Simulation summary

Q: What does HSE give for C5 Hf1 Si2 W2 in P3m1, #156?
A: The volume of the conventional unit cell is 123.7 Å³ and the number of atoms in the cell is 10.

Q: What does r²SCAN give for Ag1 K2 Sb1 in Cmcm, #63?
A: The volume of the conventional unit cell is 548.0 Å³, the number of formula units Z is 4 and the volume per atom is 34.25 Å³.

Task: estimate the SevenNet-0 (machine-learned potential) result for O5 Ta2 in Pmmn, #59.
Answer: volume of the conventional unit cell (14 atoms) 198.2 Å³

Task: estimate the r²SCAN result for Pd5 Sb2 Te2 in C2/m, #12.
Answer: volume of the conventional unit cell (Z = 2) 387.7 Å³

Q: What does LDA give for Ag3 K1 S4 Zr1 in P-43m, #215?
A: The volume of the conventional unit cell is 223.9 Å³ and the number of formula units Z is 1.

Q: What does LDA give for parkerite-type Pd3Bi2Se2?
A: The volume of the conventional unit cell is 589.8 Å³ and the number of formula units Z is 4.

Q: What does r²SCAN give for InGa3AlAs2Sb3 in Cm?
A: The volume of the conventional unit cell is 548.6 Å³ and the number of atoms in the cell is 20.

Q: What does r²SCAN give for Bi1 Gd1 O3 in P63cm, #185?
A: The volume of the conventional unit cell is 490.8 Å³, the number of formula units Z is 6 and the volume per atom is 16.36 Å³.

Q: What does r²SCAN give for alpha-Na2Si2O5?
A: The volume of the conventional unit cell (36 atoms) is 482.4 Å³.

Q: What does r²SCAN+rVV10 give for Mo2TiTe6 in R-3?
A: The volume of the conventional unit cell (hexagonal axes) is 709.3 Å³ and the number of formula units Z is 3.

Task: estimate the r²SCAN+D3(BJ) result for CuTeSeCl in P21/c.
Answer: volume of the conventional unit cell 399.6 Å³, number of formula units Z 4 and volume per atom 24.98 Å³

Task: estimate the HSE result for Cr3 Cu2 S8 Sb1 in R-3m, #166.
Answer: volume of the conventional unit cell (hexagonal axes) 760.2 Å³ and number of formula units Z 3